First-principles data

r2SCAN+rVV10 predicts that InPS4 [I-4] has a maximum electromechanical coupling coefficient k_t² of 0.8 %, a maximum longitudinal piezoelectric strain coefficient of 5.3 pC/N, a maximum longitudinal piezoelectric stress coefficient of 0.19 C/m2, a largest thin-film transverse piezoelectric coefficient e31,f of 0.35 C/m2, a g33,max of 67.8 mV m/N and a maximum energy harvesting figure of merit e31,f²/ε of 1.3 GPa. DFT (r2SCAN) gives RhMoNbTi [F-43m] a wavenumber of the lowest-lying optical phonon at the Brillouin zone centre (negative if imaginary) of 193.6 1/cm, an electron-phonon coupling parameter of 0.277 and an electron mean free path at 300 K of 12.77 nm. DFT (r2SCAN) predicts that zirconium tin carbide MAX phase has a spectral width of the hyperbolic region of 0.00 eV, a C* of 2, a L* of 75, an a* (CIE 1976 L*a*b*) of -1, a b* value of -2 and a minimum plasma energy over polarizations of 3.64 eV. DFT (PBEsol) gives AlIn3Sb4 under +1.4% strain a mixing energy relative to the binary end members of 4.7 meV/atom. r2SCAN+rVV10 gives SCOC [I4/mmm] a total magnetic moment per atom of 0.00 Bohr magnetons per atom. hybrid DFT (HSE06) gives CuNa2KO2 [I4mm] a computed band gap Eg of 3.14 eV. r2SCAN, quasi-harmonic to first order predicts that skutterudite nickel triphosphide has a r²SCAN orientation-averaged coefficient of linear thermal expansion at 300 K of 8.2 ppm/K, an average linear thermal expansion coefficient from 300 to 1000 K calculated with r2SCAN of 9.5 ppm/K, a r2SCAN-calculated mean Grüneisen constant at 300 K of 1.26 and an isochoric temperature derivative of pressure at 300 K from r2SCAN of 3.02 MPa/K. DFT (PBEsol) predicts that ScV [Pm-3m] (remark: not the ground state) has an E_form of 0.40 eV atom⁻¹. DFT (PBEsol) gives the (11-20) face of FeNi [P-6m2] (8.6 Å thin film) a mean nearest-neighbor separation of 2.420 Å, a slab thickness between the outermost nuclei of 7.361 Å and a shortest interatomic distance of 2.404 Å. r2SCAN+U predicts that LiCoPO4 [P21] has a theoretical density of 3.16 g/cm³. PET-OMat-S (machine-learned potential) predicts that HfNiGe [F-43m] has a wavenumber of the lowest-lying optical phonon at the Brillouin zone centre (negative if imaginary) of 191.5 1/cm. DFT (LDA) gives AlGaZnSe4 [I-4] a computed lowest direct bandgap of 1.843 eV.